Simulation summary

According to r2SCAN+rVV10, melt-quenched amorphous aluminum silicon boron oxynitride (Si/(Al+Si+B) = 0.34, B/(Al+Si+B) = 0.29, N/(N+O) = 0.24) (remark: a learned potential made the glass) has a vibrational entropy at 300 K of 1.48 k_B per atom and a zero-point vibrational energy of 109 meV atom⁻¹.